HSE06 run on Bi2O2Se [I4/mmm], +3% biaxial strain in the (100) plane, other dimensions held finished: lowest optical phonon frequency at Γ (imaginary shown as negative) = -66.44 cm-1
PBEsol run on hexagonal NiHfAs [P63/mmc] finished: lowest optical phonon frequency at Γ (imaginary shown as negative) = 69.06 cm-1